{"formula": "rhombohedral BaNi2P2O8", "sg": "No. 148", "xc": "GW (G₀W₀@r2SCAN)", "quasiparticle residue at the top of the valence band": 0.73, "quasiparticle weight at the conduction band minimum": 0.69}
{"formula": "tetragonal Fe2Cu2Sr3O5Se2", "sg": "No. 139", "xc": "GW (G₀W₀@r2SCAN)", "quasiparticle residue at the top of the valence band": 0.73, "quasiparticle weight at the conduction band minimum": 0.62}